{"formula": "AgBi3O6", "sg": "P2/m", "xc": "MACE-MPA-0 (machine-learned potential)", "unit-cell volume [Å³]": 159.8, "number of atoms in the cell": 10}
{"formula": "MgLaCuAu", "sg": "R3m", "xc": "r²SCAN+SOC", "unit cell volume (hexagonal axes, Z = 3) [Å³]": 266.7, "volume per atom [Å³]": 22.23}
{"formula": "AgAl", "sg": "R-3m", "xc": "GGA-PBEsol", "unit cell volume (hexagonal axes, 6 atoms) [Å³]": 97.18}
{"formula": "Ca2PtZn", "sg": "Amm2", "xc": "GGA-PBE", "unit cell volume (Z = 2) [Å³]": 198.8}